DFT results

[DFT-LDA] rock salt MgSe (space group No. 225): unit cell volume = 156.6 Å³, number of atoms in the cell = 8
[r2SCAN meta-GGA] Ni₂CoSi₃P₆ (space group No. 5): conventional cell volume (Z = 2) = 399.2 Å³, volume per atom = 16.63 Å³
[DFT (PBE)] CoHoO₃ (space group No. 62): cell volume = 208.0 Å³, number of atoms in the cell = 20
[r2SCAN+rVV10] Al₂GaCa₃KGe₃O₁₄ (space group No. 8): volume of the unit cell (Z = 2) = 643.7 Å³, volume per atom = 13.41 Å³
[r2SCAN+rVV10] C₈H₁₆MnN₆O₈ (space group No. 14): volume of the conventional unit cell (Z = 2) = 759.7 Å³
[DFT-LDA] MgPtGa (space group I4mm): cell volume V (6 atoms) = 92.02 Å³
[r2SCAN meta-GGA] Sn₄In₄Sr₃ (space group No. 71): cell volume = 680.0 Å³, number of formula units Z = 2, volume per atom = 30.91 Å³
[r2SCAN meta-GGA] wurtzite AlN (space group No. 186): conventional cell volume (4 atoms) = 41.60 Å³
[HSE06 hybrid DFT] La₂LiO₃H (space group No. 71): unit-cell volume = 171.9 Å³, number of formula units Z = 2
[MACE-MPA-0 (machine-learned potential)] CoRu2Pd (space group P4/mmm): unit cell volume (Z = 1) = 53.89 Å³
[DFT (PBEsol)] Cu2ZnSnS4 (space group I-4): volume of the conventional unit cell = 311.0 Å³, number of formula units Z = 2, volume per atom = 19.44 Å³
[MACE-MPA-0 (machine-learned potential)] ordered In₀.₇₅Ga₀.₂₅Te (space group No. 97): volume of the unit cell = 520.4 Å³, number of atoms in the cell = 16, volume per atom = 32.53 Å³
[r2SCAN meta-GGA] YCa₂ (space group No. 164): volume of the unit cell (Z = 1) = 118.0 Å³, volume per atom = 39.34 Å³
[DFT-LDA] chalcopyrite AlAgSe₂ (space group No. 122): conventional cell volume = 372.3 Å³, number of formula units Z = 4
[optB86b-vdW] Pt₂HfS₄Se₂ (space group No. 164): volume of the unit cell = 188.2 Å³, number of atoms in the cell = 9, volume per atom = 20.91 Å³
[DFT-LDA] RuK₂O₂Cl₄ (space group No. 139): cell volume V = 371.3 Å³, number of formula units Z = 2
[HSE06 hybrid DFT] TiMo8 (space group I4/mmm): unit cell volume (Z = 2) = 277.4 Å³
[DFT (PBEsol)] InCuNi₂ (space group No. 187): unit cell volume (Z = 3) = 176.9 Å³
[r2SCAN meta-GGA] GdO₂ (space group No. 136): unit cell volume = 94.99 Å³, number of formula units Z = 2
[TPSS] GaAl₂Sb₃ (space group No. 146): cell volume (hexagonal axes, 36 atoms) = 1070 Å³
[r2SCAN meta-GGA] Hf2AlB6 (space group P6/mmm): unit cell volume = 84.87 Å³, number of atoms in the cell = 9
[r2SCAN meta-GGA] Cd (space group No. 139): unit cell volume = 44.49 Å³, number of atoms in the cell = 2
[r2SCAN meta-GGA] AlBeTa₄ (space group No. 124): unit-cell volume = 190.8 Å³, number of formula units Z = 2, volume per atom = 15.90 Å³
[r2SCAN meta-GGA] IrRhMn (space group No. 123): cell volume = 164.2 Å³, number of atoms in the cell = 12
[DFT (PBEsol)] Ga₂InP₃ (space group No. 44): unit cell volume (Z = 2) = 260.6 Å³
[DFT (PBEsol)] MoVGe₄ (space group No. 12): unit cell volume = 174.7 Å³, number of formula units Z = 2, volume per atom = 14.56 Å³
[r2SCAN+rVV10] GaCu₂BS₄ (space group No. 82): unit cell volume = 257.4 Å³, number of formula units Z = 2
[r2SCAN meta-GGA] ZnBa₂F₆ (space group No. 64): unit-cell volume = 542.9 Å³, number of atoms in the cell = 36
[r2SCAN meta-GGA] LiNaSe (space group No. 62): unit cell volume = 233.2 Å³, number of atoms in the cell = 12, volume per atom = 19.43 Å³
[DFT (PBEsol)] ordered Cd₀.₂Zn₀.₈S (space group No. 160): volume of the conventional unit cell (hexagonal axes, 30 atoms) = 608.0 Å³, volume per atom = 20.27 Å³
[PET-MAD-S 1.6 (machine-learned potential)] NaGeP (space group No. 186): volume of the unit cell = 128.0 Å³, number of atoms in the cell = 6
[revTPSS] In2Te3 (space group Imm2): volume of the conventional unit cell = 363.8 Å³, number of formula units Z = 2, volume per atom = 36.38 Å³